First-principles data

crystal & symmetry & system & method & Seebeck coefficient S at T = 900 K and doping concentration 1e+18 cm⁻³ [uV/K] & Seebeck coefficient S at T = 900 K and doping concentration 1e+19 cm⁻³ [uV/K] & Seebeck coefficient S at T = 900 K and doping concentration 1e+20 cm⁻³ [uV/K] & Seebeck coefficient S at T = 900 K and doping concentration 1e+21 cm⁻³ [uV/K] \\
\hline
RbDyS2 (rubidium dysprosium sulfide) & R-3m, rhombohedral & holes & HSE & 715 & 517 & 322 & 150 \\
B4LaO12Y3 & R32, rhombohedral & holes & HSE06 + SOC & 769 & 571 & 375 & 194 \\